formula	space group	functional	result
V2MoPt8	C2/m	r²SCAN	electronic density of states at the Fermi level N(E_F) 0.71 per eV per atom
monoclinic YSnTe₃	C2/m	r²SCAN+rVV10	stiffness coefficient c44 2.7 GPa; stiffness coefficient c55 17.6 GPa; stiffness coefficient c66 27.9 GPa; stiffness coefficient c15 -2.9 GPa; stiffness coefficient c25 -1.1 GPa; stiffness coefficient c35 13.4 GPa